## orthorhombic CrSe4Sn2 (Pbam, #55)
DFT-r2SCAN results
bulk modulus: 19 GPa

## trigonal La2O3Y (P-3m1, #164)
DFT-HSE06 results
bulk modulus: 134 GPa

## ScCoGa4 (Cmcm)
DFT-r2SCAN results
bulk modulus: 106 GPa

## PdCu2Ga3 (Pmc21)
DFT-r2SCAN results
bulk modulus: 114 GPa

## tetragonal GeMoO5 (P4/n, #85)
DFT-r2SCAN results
bulk modulus: 42 GPa

## Sc2IrPt3Si4 (P-4m2)
DFT-r2SCAN results
bulk modulus: 187 GPa

## triclinic Fe5Mn2 (P-1, #2)
DFT-r2SCAN results
bulk modulus: 122 GPa

## tetragonal Ag7SeTl (P4/nmm, #129)
r2SCAN+rVV10 results
bulk modulus: 65 GPa